{"compound": "INiO6Ra", "space_group": "No. 149", "method": "r²SCAN shifted to the HSE06 gap", "refractive index perpendicular to the c axis at 589 nm": 2.23, "RI at 589 nm (along c)": 1.94}
{"compound": "PbS", "space_group": "No. 186", "method": "r²SCAN shifted to the HSE06 gap + SOC", "refractive index perpendicular to the c axis at 589 nm": 4.08, "RI at 589 nm (along c)": 4.70, "measured": "PbS (Fm-3m): refractive index 3.9 (at 589 nm)"}
{"compound": "CsCmMo2O8", "space_group": "No. 49", "method": "r²SCAN shifted to the HSE06 gap", "RI at 589 nm (along a)": 2.03, "index of refraction along b at a wavelength of 589 nm": 2.01, "RI at 589 nm (along c)": 1.99}
{"compound": "Br6Ca2FRb3", "space_group": "No. 139", "method": "r²SCAN+rVV10 shifted to the HSE06 gap", "refractive index perpendicular to the c axis at 589 nm": 1.68, "RI at 589 nm (along c)": 1.66}